* Ba₄Hf₃O₁₀ (#139): DFT (r2SCAN) unit cell volume 525.3 Å³, number of formula units Z 2